DFT results

We ran PBE+D3(BJ) on VPt2Se6 (space group C2/m) and found that its volume of the conventional unit cell is 360.0 Å³, its number of atoms in the cell is 18 and its volume per atom is 20.00 Å³.
When ordered CdS0.5Se0.5 (space group P63mc, #186) is calculated with PBE, the volume of the conventional unit cell (8 atoms) is 223.4 Å³ and the volume per atom is 27.93 Å³.
When BiCl2CuS (space group Cmcm, #63) is calculated with HSEsol, the volume of the conventional unit cell is 424.0 Å³, the number of atoms in the cell is 20 and the volume per atom is 21.20 Å³.
We ran r2SCAN on CaFeGe2Ru (space group I-4m2, #119) (remark: doubtful) and found that its volume of the conventional unit cell is 174.6 Å³ and its number of formula units Z is 2.
When ordered In0.5Ga0.25Al0.25As0.75P0.25 (space group Cm, #8) is calculated with MACE-MPA-0+D3(BJ) (machine-learned potential), the volume of the conventional unit cell (16 atoms) is 398.4 Å³.
We ran r2SCAN on Ba2Pd (space group Pnma, #62) and found that its volume of the conventional unit cell (12 atoms) is 455.5 Å³ and its volume per atom is 37.96 Å³.
We ran LDA on zinc-blende GaAs (space group F-43m) and found that its volume of the conventional unit cell (8 atoms) is 178.7 Å³.
We ran PET-OMat-S (machine-learned potential) on AlRu7 (space group Fm-3m, #225) and found that its volume of the conventional unit cell is 444.8 Å³ and its number of atoms in the cell is 32.